{"compound": "Ca8Pd3Ag2", "space_group": "Cmmm", "method": "r²SCAN", "states at the Fermi level [per eV per atom]": 0.43}
{"compound": "C9H7FO", "space_group": "P-1", "method": "r2SCAN+rVV10", "mean Bader basin volume (C) [Å³]": 9.4, "mean Bader basin volume (H) [Å³]": 6.4, "mean Bader basin volume (O) [Å³]": 18.8, "mean Bader basin volume (F) [Å³]": 16.2}
{"compound": "BaO11V6", "space_group": "P6_3/mmc", "method": "r2SCAN+rVV10", "formation energy [eV/atom]": -2.84}
{"compound": "NaCr5Se8", "space_group": "C2/m", "method": "r²SCAN", "field gradient Vzz (Na) [×10²¹ V/m²]": -0.52, "field gradient's asymmetry (Na)": 0.14, "quadrupole coupling size (Na) [MHz]": 1.30, "highest NQR line (Na) [MHz]": 0.652}
{"compound": "CuInPd2", "space_group": "Pmmn", "method": "r²SCAN", "volume [Å³/atom]": 15.2}
{"compound": "half-Heusler FeTeZr(110) surface", "system": "atoms: as cut", "method": "r2SCAN+rVV10", "surface semilocal ionisation energy [eV]": 3.97, "surface semilocal electron affinity [eV]": 2.61}
{"compound": "La2O6RhSc", "space_group": "P2_1/c", "method": "r²SCAN", "energy above hull [meV/atom]": 0.0, "cohesive energy [eV/atom]": 6.56, "density [g/cm³]": 6.76}
{"compound": "HgN6", "space_group": "P2_1/c", "system": "+1.5% (100) biaxial strain, out-of-plane dimension fixed", "method": "rev-vdW-DF2", "mean distance to the nearest neighbour [Å]": 1.308, "shortest distance from N to its first shell of neighbours [Å]": 1.153, "longest distance from N to its first shell of neighbours [Å]": 1.231}
{"compound": "Ir3Sc on top of a-HfO2", "method": "r²SCAN", "remark": "a learned potential made the glass", "work function of the parted electrode [eV]": 3.279, "unrelaxed work of separation [J/m²]": 3.608}
{"compound": "AsP2Sb", "space_group": "Cm", "method": "r2SCAN+rVV10", "bulk over shear modulus": 1.48, "longitudinal sound speed [km/s]": 3.55, "transverse sound speed [km/s]": 2.11, "mean sound speed [km/s]": 2.34, "Debye temperature [K]": 244, "minimum lattice thermal conductivity [W/(m K)]": 0.53}
{"compound": "Mg2N4SiSn", "space_group": "I-42m", "method": "r²SCAN", "shear modulus [GPa]": 86.8, "Young's modulus [GPa]": 221, "Poisson ratio": 0.28, "density [g/cm³]": 4.33, "hydrostatic bulk modulus [GPa]": 164, "universal anisotropy index": 1.4}
{"compound": "barium zirconate", "space_group": "I4/mcm", "system": "n-type carriers", "method": "r2SCAN + spin-orbit coupling", "highest power factor over relaxation time (300 K) [×10¹⁰ W/(m K² s)]": 13, "highest power factor over relaxation time (600 K) [×10¹⁰ W/(m K² s)]": 42, "highest power factor over relaxation time (900 K) [×10¹⁰ W/(m K² s)]": 79}
{"compound": "GeIn2N4Zn", "space_group": "I-42m", "method": "HSE06 + spin-orbit coupling", "undoped conductivity over relaxation time (900 K) [×10¹⁸ per Ω m s]": 0.00063}
{"compound": "HgSe6Zn5", "space_group": "P3m1", "method": "Stillinger-Weber (force field)", "lowest optical phonon at the zone centre (negative if imaginary) [cm⁻¹]": 29.62}
{"compound": "P6/mmm NbAu2(11-20) on I4/mmm BaO2(001)", "method": "r2SCAN+rVV10", "shortest distance across [Å]": 1.99, "interface dipole [eV]": 0.41}
{"compound": "Hg3CdS4", "space_group": "P-43m", "system": "on the lattice of Pb3CdS4", "method": "GGA-PBEsol", "reflectance at 589 nm [%]": 36.53, "refractive index at 589 nm": 3.070, "extinction coefficient at 589 nm": 1.668, "refractive index at 193 nm": 2.110, "extinction coefficient at 193 nm": 1.203}
{"compound": "tolovkite (IrSSb)", "system": "n-type carriers", "method": "r2SCAN + spin-orbit coupling", "Seebeck coefficient at 300 K (doping 1e+18 per cm³) [μV/K]": -676, "Seebeck coefficient at 300 K (doping 1e+19 per cm³) [μV/K]": -478, "Seebeck coefficient at 300 K (doping 1e+20 per cm³) [μV/K]": -285, "Seebeck coefficient at 300 K (doping 1e+21 per cm³) [μV/K]": -127}
{"compound": "AlGa3N4", "space_group": "P-43m", "method": "r²SCAN", "distance to the next valence band [eV]": 0.00}
{"compound": "Ti3Te4", "space_group": "C2/m", "system": "(110) surface, 3.6 Å film", "method": "HSE", "remark": "doubtful", "surface electron affinity [eV]": 4.07}
{"compound": "monoclinic zirconium dioxide", "system": "defect pair of Si on the Zr site and Mg on the Zr site", "method": "HSE", "remark": "some electrons of Mg_Zr–Si_Zr(-3) may be the host's own; some electrons of Si_Zr(-2) may be the host's own", "binding energy (positive if they attract) (Fermi level at the conduction band's bottom) [eV]": -0.12}
{"compound": "In3IrMg3Pt2", "space_group": "P-62m", "method": "r²SCAN", "resistivity times mean free path along worst axis [×10⁻¹⁶ Ω m²]": 18.4}
{"compound": "Cd3Hg3SeTe5", "space_group": "P3m1", "system": "neutral Hg self-interstitial, 36 atoms/cell", "method": "r²SCAN", "theoretical gap between filled and empty levels [eV]": 0.198}
{"compound": "CuS4TiZr", "space_group": "Imma", "system": "neutral vacancy on the Cu sublattice, 28 atoms/cell", "method": "r²SCAN", "mean outward shift of the defect site's first shell of neighbours [Å]": 0.007, "largest shift of a host atom [Å]": 0.062}
{"compound": "boron sulfide", "space_group": "P-6c2", "method": "vdW-DF3-opt2", "barrier to sliding [meV/Å²]": 0.22, "barrier to sliding, at the harder gap if there are two [meV/Å²]": 0.22}